{"compound": "CdH2F4", "space_group": "Fddd", "method": "SevenNet-l3i5 (machine-learned potential)", "cell volume V (56 atoms) [Å³]": 609.1, "volume per atom [Å³]": 10.88}
{"compound": "ScTiAl₄", "space_group": "#216", "method": "DFT-r2SCAN", "cell volume V [Å³]": 407.3, "number of atoms in the cell": 24, "volume per atom [Å³]": 16.97}
{"compound": "Chevrel-phase Mo₆TlS₈", "method": "PET-OMat-S (machine-learned potential)", "cell volume V (hexagonal axes) [Å³]": 885.5, "number of formula units Z": 3}
{"compound": "ScKTe₂", "space_group": "#160", "method": "DFT-HSE06", "cell volume V (hexagonal axes, Z = 3) [Å³]": 429.8, "volume per atom [Å³]": 35.82}
{"compound": "carbon bisulfide", "space_group": "#62", "method": "MACE-MPA-0+D3(BJ) (machine-learned potential)", "remark": "doubtful: it relaxed to a cell whose proportions differ from the given one's by over 8%", "cell volume V [Å³]": 304.2, "number of formula units Z": 4}
{"compound": "Mn₂Fe₄CoNi₅", "space_group": "#25", "method": "MEAM (force field)", "cell volume V (Z = 1) [Å³]": 138.4, "volume per atom [Å³]": 11.54}
{"compound": "VCo₃", "space_group": "#221", "method": "HISS", "cell volume V (Z = 1) [Å³]": 40.68, "volume per atom [Å³]": 10.17}
{"compound": "BaBeAsH", "space_group": "P3m1", "method": "PET-OMAD-S (machine-learned potential)", "cell volume V (Z = 1) [Å³]": 71.51}
{"compound": "(Se₃S₅)(Br₂)₂", "space_group": "#8", "method": "r2SCAN+D4", "cell volume V (24 atoms) [Å³]": 770.6}
{"compound": "LaTeCl", "space_group": "#62", "method": "DFT-PBE", "cell volume V [Å³]": 344.4, "number of atoms in the cell": 12}
{"compound": "Cl₄O₃", "space_group": "#2", "method": "r2SCAN+D4", "cell volume V [Å³]": 297.6, "number of formula units Z": 2}
{"compound": "Cs2KCeF6", "space_group": "Fm-3m", "method": "DFT-r2SCAN", "cell volume V [Å³]": 899.6, "number of atoms in the cell": 40, "volume per atom [Å³]": 22.49}